Computed values

| compound | symmetry | system | method | κ$_L$ along the highest-κ$_L$ direction (BTE, HSE06, 300 K) [W/(m·K)] | isotropic average of κ$_l$ at 300 K in the absence of isotopic disorder (HSE06 Boltzmann transport calculation) [W/(m·K)] | Γ$_{4ph}$/Γ$_{total}$ of heat-carrying modes (300 K, BTE, HSE06) [%] | mean free path above which phonons carry half of the heat at 300 K (Boltzmann transport, HSE06) [nm] | phonon thermal conductivity along a at 300 K from the BTE with HSE06 force constants [W/(m·K)] | bb component of the lattice thermal conductivity tensor at 300 K (BTE with HSE06 force constants) [W/(m·K)] |
|---|---|---|---|---|---|---|---|---|---|
| Mg$_2$BeS$_3$ | Imm2 | temperature: 300 | HSE | 22.65 | 21.97 | 6.7 | 64.4 | 20.83 | 22.65 |